ordered W0.5Mo0.5S2 in Cmm2; r2SCAN and r2SCAN+rVV10; maximum polar-mode LO frequency ω_LO 459 1/cm
barium divanadate (Ba2V2O7) in P-1; r2SCAN; maximum polar-mode LO frequency ω_LO 974 1/cm
Sr3Fe3N5 in P-1; r2SCAN and HSE06; maximum polar-mode LO frequency ω_LO 710 1/cm
NbP2S6 in P1; r2SCAN+rVV10 and HSE06; maximum polar-mode LO frequency ω_LO 624 1/cm
Ba4CaMn2MoO12 in R3m; r2SCAN+U and HSE06; maximum polar-mode LO frequency ω_LO 870 1/cm
Ag3TaSe2S2 in Cmm2; r2SCAN and r2SCAN+rVV10; maximum polar-mode LO frequency ω_LO 391 1/cm
Ba2PrSbO6 in R-3; r2SCAN; maximum polar-mode LO frequency ω_LO 693 1/cm
Ba2(BO3)Br in P-3m1; r2SCAN; maximum polar-mode LO frequency ω_LO 1278 1/cm
strontium monouranate (SrUO4) in R-3m; r2SCAN; maximum polar-mode LO frequency ω_LO 751 1/cm
Hf2(PO4)2(SO4) in Cc; r2SCAN; maximum polar-mode LO frequency ω_LO 1278 1/cm
PbAl(OH)2F3 in P-1; r2SCAN and r2SCAN+rVV10; maximum polar-mode LO frequency ω_LO 3565 1/cm
Ba2Co2ClF7 in P2_1/m; r2SCAN+U and HSE06; maximum polar-mode LO frequency ω_LO 511 1/cm
AgRhS2 in R-3m; r2SCAN; maximum polar-mode LO frequency ω_LO 381 1/cm
CuBSeS in Cc; r2SCAN; maximum polar-mode LO frequency ω_LO 649 1/cm
Sr2La2O5 in Cmce; r2SCAN; maximum polar-mode LO frequency ω_LO 553 1/cm
octalithium stannate (Li8SnO6) in R-3; r2SCAN; maximum polar-mode LO frequency ω_LO 766 1/cm
LiNbO3-type ZnSnO3 in R3c; r2SCAN; maximum polar-mode LO frequency ω_LO 705 1/cm
BaZn2F6 in P-31m; r2SCAN; maximum polar-mode LO frequency ω_LO 453 1/cm
CaZn2WN4 in Pmn2_1; r2SCAN; maximum polar-mode LO frequency ω_LO 914 1/cm
MgMnGaO4 in P4_122; r2SCAN+U and HSE06; maximum polar-mode LO frequency ω_LO 763 1/cm
BaSrAuAs in F-43m; r2SCAN and r2SCAN+rVV10; maximum polar-mode LO frequency ω_LO 156 1/cm
W3Te4Se2 in P-6m2; r2SCAN and r2SCAN+rVV10; maximum polar-mode LO frequency ω_LO 293 1/cm
BaGaAsO in P6_3mc; r2SCAN; maximum polar-mode LO frequency ω_LO 636 1/cm
Ba2Ag2TeSeF2 in P4mm; r2SCAN; maximum polar-mode LO frequency ω_LO 325 1/cm
Cu2C5NH4SCl in Pc; r2SCAN; maximum polar-mode LO frequency ω_LO 3185 1/cm
Li2MnSnS4 in Pna21; r2SCAN and HSE06; maximum polar-mode LO frequency ω_LO 421 1/cm
Ba2Fe2As4O11 in I4/mcm; r2SCAN+U and HSE06; maximum polar-mode LO frequency ω_LO 896 1/cm
LaAgOSe in P4/nmm; r2SCAN; maximum polar-mode LO frequency ω_LO 524 1/cm
Zn2OSe in I-42d; r2SCAN; maximum polar-mode LO frequency ω_LO 497 1/cm
BaAu2GeSe2S2 in C2; r2SCAN and r2SCAN+rVV10; maximum polar-mode LO frequency ω_LO 378 1/cm
Bi2FeF8 in C2/m; r2SCAN+U and HSE06; maximum polar-mode LO frequency ω_LO 583 1/cm
lead(II) sulfite (PbSO3) in Pnma; r2SCAN; maximum polar-mode LO frequency ω_LO 1011 1/cm